First-principles data

When NbVS5 (P21/m) is calculated with PBEsol+DMFT, the electronic heat capacity coefficient γ is 8.771 mJ/(mol K²).
We ran PBEsol+DMFT on Ti2TaIr (P42/mmc) and found that its electronic heat capacity coefficient γ is 11.548 mJ/(mol K²).
When CuNi5Sb2 (I4/mmm) is calculated with PBEsol+DMFT, the electronic heat capacity coefficient γ is 29.024 mJ/(mol K²).
When Sr2Rh3Mg (R-3m) is calculated with PBEsol+DMFT, the electronic heat capacity coefficient γ is 7.818 mJ/(mol K²).
We ran PBEsol+DMFT on MnCoC2 (Amm2) (at 6 GPa) and found that its electronic heat capacity coefficient γ is 6.480 mJ/(mol K²).
When CoCu2 (P-62m) (on the lattice of CoAl2) is calculated with PBEsol+DMFT, the electronic heat capacity coefficient γ is 45.27 mJ/(mol K²).
We ran PBEsol+DMFT on ZrMoSe3Te (P3m1) and found that its electronic heat capacity coefficient γ is 5.100 mJ/(mol K²).
When Rh2Zn (I4/mmm) is calculated with PBEsol+DMFT, the electronic heat capacity coefficient γ is 10.635 mJ/(mol K²).
We ran PBEsol+DMFT on Sr2Rh3Pt (R-3m) (at 2.5 GPa) and found that its electronic heat capacity coefficient γ is 14.400 mJ/(mol K²).
We ran PBEsol+DMFT on the (100) surface plane of La2Rh2Bi (P4/mbm) (3.8 Å film) and found that its electronic heat capacity coefficient γ is 5.935 mJ/(mol K²).
When Al9Ni4Pt2 (R3) is calculated with PBEsol+DMFT, the electronic heat capacity coefficient γ is 9.57 mJ/(mol K²).
When MnP-type vanadium monosulfide (VS) is calculated with PBEsol+DMFT, the electronic heat capacity coefficient γ is 7.068 mJ/(mol K²).
We ran PBEsol+DMFT on NbW (Fd-3m) (-3% uniaxial strain along [001]) and found that its electronic heat capacity coefficient γ is 3.160 mJ/(mol K²).
We ran PBEsol+DMFT on NbCd2Ag (P4/mmm) and found that its electronic heat capacity coefficient γ is 5.928 mJ/(mol K²).
When Ru4CoAu4 (I4/mmm) (-3.6% biaxial strain in the (100) plane) is calculated with PBEsol+DMFT, the electronic heat capacity coefficient γ is 65.448 mJ/(mol K²).
We ran PBEsol+DMFT on Ir2Ni3 (I4/mmm) and found that its electronic heat capacity coefficient γ is 21.870 mJ/(mol K²).
We ran PBEsol+DMFT on TiPt2Se6 (P-3m1) and found that its electronic heat capacity coefficient γ is 4.653 mJ/(mol K²).
We ran PBEsol+DMFT on a two-dimensional crystal of copper carbodiimide (CuCN2) (Cmcm) (2 layers) and found that its electronic heat capacity coefficient γ is 2.196 mJ/(mol K²).
We ran PBEsol+DMFT on V2ZrS4Te2 (P-3m1) and found that its electronic heat capacity coefficient γ is 76.023 mJ/(mol K²).
We ran PBEsol+DMFT on Co3GaAl2 (I4/mmm) (I4/mmm order with 67% unlike pairs) and found that its electronic heat capacity coefficient γ is 7.008 mJ/(mol K²).
We ran PBEsol+DMFT on L10 CoPt (P4/mmm) (+2.25% shear strain between [100] and [001]) and found that its electronic heat capacity coefficient γ is 45.22 mJ/(mol K²).
We ran PBEsol+DMFT on Ta6OsRu (P4/mmm) and found that its electronic heat capacity coefficient γ is 8.592 mJ/(mol K²).
We ran PBEsol+DMFT on WCoCuAl (P4mm) and found that its electronic heat capacity coefficient γ is 6.096 mJ/(mol K²).
We ran PBEsol+DMFT on TaTiCoIn (P4mm) (on the lattice of HfTiCoIn) and found that its electronic heat capacity coefficient γ is 25.488 mJ/(mol K²).
We ran PBEsol+DMFT on Sc4PdNi2Cu (R-3m) (+4.5% shear strain between [0001] and [1-100]) and found that its electronic heat capacity coefficient γ is 13.320 mJ/(mol K²).
We ran PBEsol+DMFT on NiAu4Cu3 (Pmmm) and found that its electronic heat capacity coefficient γ is 10.920 mJ/(mol K²).
When Ru3GaGe2 (P6/mmm) is calculated with PBEsol+DMFT, the electronic heat capacity coefficient γ is 24.318 mJ/(mol K²).
We ran PBEsol+DMFT on Nb4W5 (I4/mmm) (+3.6% uniaxial strain along [110]) and found that its electronic heat capacity coefficient γ is 12.357 mJ/(mol K²).
We ran PBEsol+DMFT on PdAgCuS4 (Imma) (at 3 GPa) and found that its electronic heat capacity coefficient γ is 5.957 mJ/(mol K²).
When La2PdZnP2O2 (P-4m2) is calculated with PBEsol+DMFT, the electronic heat capacity coefficient γ is 8.544 mJ/(mol K²).
We ran PBEsol+DMFT on a (110) thin film of PtCuAl (about 8 Å thick, with Ni for the outermost Cu) and found that its electronic heat capacity coefficient γ is 4.965 mJ/(mol K²).
When Zr2MoAu (P4/mmm) (+0.75% shear strain between [100] and [001]) is calculated with PBEsol+DMFT, the electronic heat capacity coefficient γ is 7.264 mJ/(mol K²).